First-principles data

Compound & System & Theory & E$_{rel}$ (lowest found at r = 4.5 Å, q = +2, zero at the nearest pair) [eV] \\
\hline
GaN & C$_\text{N}$-Vac$_\text{N}$ associate & r²SCAN & 0.55 \\